According to r2SCAN, hilgardite-1A (Ca₂B₅O₉Cl·H₂O) has an elastic constant C24 of -10.1 GPa, an elastic constant C25 of 5.1 GPa, an elastic constant C26 of -6.7 GPa, an elastic constant C34 of -2.0 GPa, an elastic constant C35 of 6.5 GPa and an elastic constant C36 of 10.2 GPa.

At the r2SCAN level, orthorhombic Tl₂SnO₃ (Pnma, no. 62) shows a √⟨u_a²⟩ of Tl at 298 K of 0.141 Å, a u_rms(Tl) along b at 298 K of 0.112 Å, a square root of the c-axis mean-square displacement (MSD) of Tl at 298 K of 0.148 Å, a √⟨u_a²⟩ of Sn at 298 K of 0.085 Å, a u_rms(Sn) along b at 298 K of 0.066 Å and a square root of the c-axis mean-square displacement (MSD) of Sn at 298 K of 0.084 Å.